With RPBE, we obtain for the (010) surface of PdTe4 (Pmna) an O adsorption energy (RPBE) of 1.895 eV and a RPBE adsorption energy of O relative to that of OOH of -2.46 eV.